Computed values

SrSO$_4$ (No. 60) by r2SCAN meta-GGA => conventional cell volume 323.5 Å³, number of atoms in the cell 24
Mg2TiO4 (Imma) by r2SCAN meta-GGA => conventional cell volume 596.9 Å³, number of formula units Z 8